First-principles data

With r2SCAN+rVV10, we obtain for MgSnSSe (P63mc) an enthalpy of formation of -0.89 eV atom⁻¹.
With r2SCAN+rVV10, we obtain for CsFe2S3 (No. 63) (T = 300 K) a median speed of the phonons responsible for heat conduction along the easiest heat-flow direction of 2.2 km s⁻¹ and a median phonon scattering time for heat-carrying modes in the direction of best heat conduction of 4.4 ps.
Calculations on the (1 1 0) surface plane of zinc-blende gallium(III) nitride (top layer GaN, then GaN, from the bulk band edges) with HSE06 yield a surface IP of 6.52 eV. When GaN (P63mc) is measured, the surface ionisation energy is 7.5 eV (p-type; sum of electron affinity and band gap).
Calculations on GaTiV2O6 (R3) with r2SCAN+U yield a G-modulus of 74.3 GPa, an E-modulus of 199 GPa, a ν of 0.34, a ρ of 5.13 g cm⁻³, a K of 208 GPa and a universal elastic anisotropy index of 0.36.
With r2SCAN, we obtain for Y3Rh9Ga3Si2 (P-62m) a cell volume per atom of 15.7 Å^3/atom.
Calculations on CaRu2B2 (No. 139) with r2SCAN yield a magnitude of CQ(Ru) of 188 MHz, a maximum ruthenium nuclear quadrupole resonance (NQR) frequency of 56.5 MHz, a Vzz at the B nucleus of 1.90 ×10²¹ V/m², a η of the EFG at B of 0.00, a magnitude of CQ(B) of 1.87 MHz and a maximum boron nuclear quadrupole resonance (NQR) frequency of 0.935 MHz.
With HSE06, we obtain for Mg2ZrSiO6 (R3) a cell volume per atom of 9.9 Å^3/atom.
With r2SCAN+rVV10 shifted to the HSE06 gap, we obtain for NaNbTe2 (No. 194) a computed absorption onset relative to the band gap of 0.31 eV, a direct optical absorption coefficient α at λ = 589 nm of 28 per μm and a photovoltaic efficiency limit of a 0.5 μm film from direct optical transitions of 21.8 %.